Computed values

HSE06 gives V_{O}–V_{Hf} in ferroelectric orthorhombic HfO2 (remark: v_Hf–v_O(-4) may not be converged) a (-3/-4) charge transition level above the VBM of 5.48 eV and a (-3/-4) charge transition level below the CBM of 0.60 eV.